formula	space group	method	result
Ca-Y-Ag compound CaY3Ag2	Pmc2_1, No. 26	r²SCAN	ε″ (interband, 3 eV) 8.1; ε″ (interband, 5 eV) 3.7
neodymium rhodium silicide (Nd2RhSi3)	P6/mmm, No. 191	r²SCAN	ε″ (interband, 3 eV) 12; ε″ (interband, 5 eV) 9.6
Y4AgIn3	P4/mmm	r²SCAN	ε″ (interband, 3 eV) 11; ε″ (interband, 5 eV) 5.8
Rh-Ir-Zn compound RhIrZn2	Cm, No. 8	r²SCAN	ε″ (interband, 0.5 eV) 39; ε″ (interband, 0.75 eV) 38; ε″ (interband, 1 eV) 34; ε″ (interband, 1.25 eV) 35; ε″ (interband, 1.5 eV) 33; ε″ (interband, 2 eV) 27
Sc4Ru3Ge	R-3m	r²SCAN	ε″ (interband, 3 eV) 14; ε″ (interband, 5 eV) 11
Sc8P3Te3Se	R-3m, No. 166	r²SCAN	ε″ (interband, 3 eV) 9.2; ε″ (interband, 5 eV) 8.2
Mg-Bi compound MgBi2	C2/m, No. 12	r2SCAN+rVV10	ε″ (interband, 0.5 eV) 59; ε″ (interband, 0.75 eV) 51; ε″ (interband, 1 eV) 38; ε″ (interband, 1.25 eV) 28; ε″ (interband, 1.5 eV) 25; ε″ (interband, 2 eV) 19
strontium aluminum hydride (SrAl2H2)	P-3m1, No. 164	r²SCAN	ε″ (interband, 3 eV) 15; ε″ (interband, 5 eV) 5.8
BaRh2GaAs	I4mm	r²SCAN	ε″ (interband, 0.5 eV) 18; ε″ (interband, 0.75 eV) 21; ε″ (interband, 1 eV) 21; ε″ (interband, 1.25 eV) 18; ε″ (interband, 1.5 eV) 25; ε″ (interband, 2 eV) 15
calcium rhodium arsenide (CaRhAs2)	I4/mmm, No. 139	r²SCAN	ε″ (interband, 0.5 eV) 73; ε″ (interband, 0.75 eV) 41; ε″ (interband, 1 eV) 28; ε″ (interband, 1.25 eV) 20; ε″ (interband, 1.5 eV) 15; ε″ (interband, 2 eV) 11
Co-Ir-Al compound CoIrAl2	P4/mmm, No. 123	r²SCAN	ε″ (interband, 0.5 eV) 31; ε″ (interband, 0.75 eV) 32; ε″ (interband, 1 eV) 26; ε″ (interband, 1.25 eV) 16; ε″ (interband, 1.5 eV) 16; ε″ (interband, 2 eV) 19
Y-Zn-In compound Y8Zn2In	C2/m, No. 12	r²SCAN	ε″ (interband, 3 eV) 11; ε″ (interband, 5 eV) 5.1
Ca-Zn-Ga compound CaZn6Ga2	P4/mmm, No. 123	r²SCAN	ε″ (interband, 3 eV) 19; ε″ (interband, 5 eV) 3.1
Y-Sc-Cu compound Y3Sc2Cu3	Immm, No. 71	r²SCAN	ε″ (interband, 3 eV) 7.7; ε″ (interband, 5 eV) 7.3
titanium copper antimonide (Ti5CuSb3)	P6_3/mcm, No. 193	r²SCAN	ε″ (interband, 3 eV) 10; ε″ (interband, 5 eV) 13
Ru-Sn compound RuSn	Pm-3m, No. 221	r²SCAN	ε″ (interband, 3 eV) 16; ε″ (interband, 5 eV) 7.5